Crystal	Theory	Remark	Lattice vibrational entropy at 300 K [k_B per atom]	Energy of zero-point motion [meV atom⁻¹]
Mo₅₆Ni₃₂Nb₁₂ glass (at.%)	r²SCAN	a learned potential made the glass	3.93	32.1
amorphous Si78H22 at 2.140 g/cm³	r2SCAN+rVV10	a learned potential made the glass	2.10	92.0
In₆As₃₄Se₆₀ glass (at.%)	r2SCAN+rVV10	a learned potential made the glass	5.09	25.5
(HfO₂)₀.₆₀₈(SiO₂)₀.₂₈₇(Al₂O₃)₀.₁₀₅ glass	r2SCAN+rVV10	a learned potential made the glass	2.10	81.4
(SnO₂)₀.₅₂(ZnO)₀.₂₈(GeO₂)₀.₂ glass	r2SCAN+rVV10	a learned potential made the glass	2.41	69.0
(HfO₂)₀.₈₅(BaO)₀.₁₅ glass	r2SCAN+rVV10	a learned potential made the glass	2.66	64.0
amorphous Al59Sc34Hf7 oxide	r2SCAN+rVV10	a learned potential made the glass	1.83	81.9
(SnO₂)₀.₆₄₂(In₂O₃)₀.₂₁₂(ZnO)₀.₁₄₅ glass	r2SCAN+rVV10	a learned potential made the glass	2.51	65.0
(Al₂O₃)₀.₆₂(La₂O₃)₀.₃₁(Sc₂O₃)₀.₀₇ glass	r2SCAN+rVV10	a learned potential made the glass	2.13	76.8
Fe₅₂Co₁₈B₈P₂₂ glass (at.%)	r²SCAN	a learned potential made the glass	3.20	44.9
amorphous Si93Al7 oxynitride with 61% N	r2SCAN+rVV10	a learned potential made the glass	1.32	108
(HfO₂)₀.₇₁(Sc₂O₃)₀.₂₉ glass	r2SCAN+rVV10	a learned potential made the glass	2.30	68.2